Q: What does r²SCAN+U give for ZrMn2F8 in C2/m, no. 12?
A: The average spin moment per Mn atom including induced moments is 5 μ_B.